Simulation summary

tetragonal La2Ni4GeAs3 (P-4m2, no. 115) | DFT (r2SCAN) | conventional cell volume (10 atoms) 169.6 Å³ | volume per atom 16.96 Å³
cubic triiron silicide (Pm-3m, no. 221) | DFT (r2SCAN) | conventional cell volume (Z = 1) 46.52 Å³
triclinic CuPt7Sn8Te8 (P1, no. 1) | r2SCAN+rVV10 | conventional cell volume 555.4 Å³ | number of atoms in the cell 24 | volume per atom 23.14 Å³
orthorhombic NbPdSi (Pnma, no. 62) | HSE12 | conventional cell volume (Z = 4) 178.4 Å³
monoclinic Ta3WC4 (C2/c, no. 15) | DFT (LDA) | conventional cell volume 337.4 Å³ | number of formula units Z 4
monoclinic La6As2S (C2/m, no. 12) | r2SCAN+rVV10 | conventional cell volume (Z = 2) 542.7 Å³ | volume per atom 30.15 Å³
ScMnP (Pnma) | DFT (r2SCAN) | conventional cell volume 183.8 Å³ | number of atoms in the cell 12
monoclinic K4AgAuP2 (Cm, no. 8) | DFT-PBEsol | conventional cell volume (Z = 6) 1307 Å³ | volume per atom 27.23 Å³
half-Heusler LiAlSi | PBEsol+D3(BJ) | conventional cell volume (Z = 4) 199.5 Å³
Ti5Fe (P4/mmm) | DFT-PBEsol | conventional cell volume (6 atoms) 91.22 Å³ | volume per atom 15.20 Å³
rhombohedral MgCd2Hg2Te5 (R3m, no. 160) | AM05 | conventional cell volume (hexagonal axes, 30 atoms) 1040 Å³
hexagonal In3GaTe4 (P63/mmc, no. 194) | r2SCAN+rVV10 | conventional cell volume 1093 Å³ | number of atoms in the cell 32
tetragonal LiScAgGa (I-4m2, no. 119) | r2SCAN-L | conventional cell volume 132.7 Å³ | number of atoms in the cell 8
cubic Pb2HfNbO6 (Fm-3m, no. 225) | MACE-MPA-0 (machine-learned potential) | conventional cell volume (40 atoms) 564.8 Å³
tetragonal Zr5Fe2Au (I4/mcm, no. 140) | DFT (r2SCAN) | conventional cell volume 618.2 Å³ | number of atoms in the cell 32 | volume per atom 19.32 Å³
KCuSi2 (P4/mmm) | hybrid DFT (HSE06) | conventional cell volume (Z = 1) 166.4 Å³
ScPtPd2 (P4/mmm) | DFT (LDA) | conventional cell volume (4 atoms) 59.68 Å³ | volume per atom 14.92 Å³
orthorhombic dimolybdenum nitride (Pbcn, no. 60) | DFT (r2SCAN) | conventional cell volume (Z = 4) 146.0 Å³
trigonal Cs3Pr(PO4)2 (P-3m1, no. 164) | DFT (r2SCAN) | conventional cell volume (Z = 1) 262.1 Å³
orthorhombic Mg6NiAu5 (Cmmm, no. 65) | DFT (r2SCAN) | conventional cell volume 405.4 Å³ | number of formula units Z 2
triclinic AgZr15O32 (P1, no. 1) | DFT (r2SCAN) | conventional cell volume (48 atoms) 550.1 Å³
orthorhombic Sr2Ag2AsPO8 (Amm2, no. 38) | hybrid DFT (HSE06) | conventional cell volume (Z = 2) 414.0 Å³
Heusler Co2MnGa (Fm-3m) | MS-PBEl | conventional cell volume (Z = 4) 182.0 Å³
HfZr2N4 (Cmcm) | hybrid DFT (HSE06) | conventional cell volume (28 atoms) 337.1 Å³